Nb2MoAl7Co (#8); r2SCAN; unit-cell volume: 332.1 Å³; number of atoms in the cell: 22
TlScTe2 (#123); PBEsol; unit-cell volume: 105.4 Å³; number of formula units Z: 1; volume per atom: 26.35 Å³
Ti4Cu3 (#191); LDA; unit-cell volume: 95.14 Å³; number of atoms in the cell: 7; volume per atom: 13.59 Å³
Sn2Si3Ge5 (R3m); GFN1-xTB (tight binding); unit-cell volume (hexagonal axes): 746.9 Å³; number of formula units Z: 3; volume per atom: 24.90 Å³
MgZnV2F10 (#5); LDA+U; unit-cell volume: 336.0 Å³; number of atoms in the cell: 28
W3ReSiN3 (#164); r2SCAN; unit-cell volume: 192.3 Å³; number of atoms in the cell: 16; volume per atom: 12.02 Å³
BaPtAuIn (#160); r2SCAN+SOC; unit-cell volume (hexagonal axes, Z = 3): 320.1 Å³
Cs2ZrSnTe4 (#15); r2SCAN+rVV10; unit-cell volume: 1316 Å³; number of formula units Z: 4; volume per atom: 41.11 Å³